When amorphous Si0.78Zr0.22O0.348N1.101 is calculated with r2SCAN+rVV10 (remark: a learned potential made the glass), the harmonic specific heat at 100 K is 0.168 J/(g K), the harmonic specific heat at 150 K is 0.293 J/(g K), the harmonic specific heat at 200 K is 0.405 J/(g K), the harmonic specific heat at 250 K is 0.500 J/(g K), the harmonic specific heat at 300 K is 0.580 J/(g K) and the harmonic specific heat at 400 K is 0.696 J/(g K). We ran HSE06 on a native Sb interstitial in MgO4Sb2 in P4_2/mbc (remark: further charges may be stable) and found that its (1+/3+) transition level above the valence band is 1.84 eV, its (1+/3+) transition level below the conduction band is 1.59 eV, its (0/1+) donor level above the valence band is 2.20 eV, its (0/1+) donor level below the conduction band is 1.23 eV, its (1−/0) acceptor level above the valence band is 2.65 eV and its (1−/0) acceptor level below the conduction band is 0.77 eV. We ran r2SCAN on Mn2Se4Zr in P4_122 and found that its electric field gradient (EFG) V_zz at zirconium nuclei is 1.12 ×10²¹ V/m², its electric field gradient asymmetry η at the zirconium nucleus is 0.60, its unsigned quadrupole coupling constant (QCC) of Zr is 4.76 MHz and its highest Zr NQR frequency is 1.35 MHz. When a F-on-Se substitution in CdHgMg2Se4 in I-42m (Δμ at the growth limit of lowest defect ΔH_f) is calculated with r2SCAN+rVV10 with HSE06 band edges, the charge-state +1 formation energy (E_F at the VB maximum) is 0.23 eV, the charge-state 0 formation energy (E_F at the VB maximum) is 2.17 eV and the charge-state -1 formation energy (E_F at the VB maximum) is 3.17 eV. When Cu8NiPt in P4/m is calculated with PBEsol, the calculated band gap is 0.00 eV. When BBa2HN2 in Pnma is calculated with r2SCAN, the effective mass of holes in the a direction is 1.2 m_0, the m*_h,b is 1.7 m_0 and the hole mass parallel to the c-axis is 11 m_0. When AsTe5Y5 in C2/m is calculated with r2SCAN+rVV10, the lightness (L*) is 56, the a* is -1, the CIE b* is -10 and the colour coordinate C* (CIELAB) is 10. When As2Pd8S in C2/m is calculated with r2SCAN, the calculated band gap is 0.00 eV. When As2MgPd7 in I4/mmm is calculated with r2SCAN, the phonon energy at which the cumulative resistivity at 77 K reaches 50% of its total is 11 meV. We ran r2SCAN on CaNi2ScSi4 in Amm2 and found that its reflection dip wavelength λ_dip is 720 nm and its reflectivity at the dip is 38 %. We ran r2SCAN on Pb2SiO5 in C2/c and found that its electron self-trapping energy is 0.73 eV and its depth of the electron polaron state below the conduction band minimum is 1.69 eV. When AsCu3S4 in P-43m (under biaxial strain of +1.6% in the (001) plane) is calculated with PET-OMAD-S (machine-learned potential), the lowest zone-centre optic mode frequency (negative when imaginary) is 74.11 1/cm. We ran r2SCAN on In5Pd2Sc4 in P2/m and found that its ratio of absorption cross-section to particle volume for a small sphere suspended in water at wavelengths of 400 to 700 nm is 18 μm²/μm³ and its ratio of absorption cross-section to particle volume for a small sphere suspended in water at wavelengths of 700 to 1350 nm is 4.8 μm²/μm³. When Ga5RuY in P4/mmm is calculated with r2SCAN, the mean Y Bader volume is 15.0 Å3, the mean Ru Bader volume is 19.6 Å3 and the mean Ga Bader volume is 18.3 Å3. We ran r2SCAN on Pd5Pt6Ta in Immm and found that its ratio of absorption cross-section to particle volume for a small sphere suspended in water at wavelengths of 400 to 700 nm is 12 μm²/μm³ and its ratio of absorption cross-section to particle volume for a small sphere suspended in water at wavelengths of 700 to 1350 nm is 3.1 μm²/μm³. When AuO4Y2 in I4/mmm is calculated with r2SCAN, the electronic DOS at the Fermi energy is 0.056 per eV per atom.